DFT results

Formula	Space group	System	Method	Density of states within about 0.2 eV of the Fermi energy [states/eV per atom]
Mg3Y	I4/mmm	-	DFT (r2SCAN)	0.575
CsKAl2Pb2	P4mm	on the lattice of CsKIn2Pb2	hybrid DFT (HSE06)	0.260